First-principles data

Fr2RaAm2O7 (I4/mmm)
functional: HSE06
calculated E_g^dir: 2.73 eV

Li2MgH4 (Pbam)
functional: HSE06
calculated E_g^dir: 5.20 eV

schafarzikite-type ZnSb2O4
functional: HSE06
calculated E_g^dir: 3.66 eV

Sr3BiMnO6 (P21/c)
functional: r2SCAN+U
calculated E_g^dir: 1.62 eV
calculated band gap with SOC: 1.42 eV

CaV4O6 (Cmcm)
functional: HSE06
calculated E_g^dir: 0.59 eV

MgZnSb4 (P41)
functional: HSE06
calculated E_g^dir: 1.47 eV

C3H4N6O4 (Pna21)
functional: HSE06
calculated E_g^dir: 2.55 eV
calculated band gap with SOC: 2.37 eV

CsRbAgBi (Ama2)
functional: HSE06
calculated E_g^dir: 1.40 eV
calculated band gap with SOC: 1.03 eV
calculated smallest same-k valence-to-conduction gap with SOC: 1.31 eV

Ba3LuCrS6 (R-3c)
functional: r2SCAN+rVV10
calculated E_g^dir: 2.26 eV

YBi(BO3)2 (R-3)
functional: HSE06
calculated E_g^dir: 5.27 eV
calculated band gap with SOC: 4.32 eV
calculated smallest same-k valence-to-conduction gap with SOC: 4.42 eV

C8H7N3O (P21/c)
functional: r2SCAN+rVV10
calculated E_g^dir: 3.48 eV

Ag2BeSiS4 (I-4)
functional: HSE06
calculated E_g^dir: 3.52 eV

TlBSe3 (Cc)
functional: HSE06
calculated E_g^dir: 2.19 eV
calculated band gap with SOC: 1.57 eV
calculated smallest same-k valence-to-conduction gap with SOC: 2.06 eV

CaWO4 (I41/a)
functional: HSE06
calculated E_g^dir: 5.71 eV

LiCo2F6 (P42nm)
functional: HSE06
calculated E_g^dir: 1.97 eV

Cu5Mg4Te3O18 (C2/c)
functional: r2SCAN+U
calculated E_g^dir: 1.68 eV
calculated band gap with SOC: 1.68 eV

RbNa(NH2)2 (Pnma)
functional: HSE06
calculated E_g^dir: 3.55 eV
calculated band gap with SOC: 3.55 eV

LiSrCuSiS4 (P1)
functional: r²SCAN
calculated E_g^dir: 2.74 eV

tetragonal MgF2, geometry: r2SCAN
functional: B3LYP
calculated E_g^dir: 9.71 eV
experiment: band gap 12.2 eV

Rb2Te3 (Pnma)
functional: HSEsol
calculated E_g^dir: 1.56 eV
density: 4.65 g/cm³
formation energy with respect to competing phases: -28 meV atom⁻¹

NbVO4F2 (Pmn21), spin-paired calculation
functional: r2SCAN+rVV10
calculated E_g^dir: 2.54 eV

SiS2F12 (P-3)
functional: HSE06
calculated E_g^dir: 7.46 eV

C9H8N4 (P21)
functional: r2SCAN+rVV10
calculated E_g^dir: 2.31 eV

Ag2HgGeSe4 (I-42m)
functional: HSE06
calculated E_g^dir: 0.50 eV

CsNiThSe3 (P-1)
functional: HSE06
calculated E_g^dir: 1.83 eV
calculated band gap with SOC: 1.83 eV

(N2H6)Br2·2H2O (P21/c)
functional: r2SCAN+rVV10
calculated E_g^dir: 5.05 eV

Fr2H2Se (C2/c)
functional: HSE06
calculated E_g^dir: 3.52 eV
calculated band gap with SOC: 3.18 eV
calculated smallest same-k valence-to-conduction gap with SOC: 3.42 eV

NaTmZrSe4 (P2/c)
functional: HSE06
remark: 4f levels left out
calculated E_g^dir: 1.75 eV

MnFe2(PO4)3 (C2/c)
functional: r2SCAN+U
calculated E_g^dir: 0.91 eV

Ag2Hg2SiSe3S2 (C2)
functional: r²SCAN
calculated E_g^dir: 0.79 eV

CsBaMnO4 (Pnma)
functional: HSE06
calculated E_g^dir: 3.52 eV

LaReO4(CO3) (Iba2)
functional: HSE06
calculated E_g^dir: 4.78 eV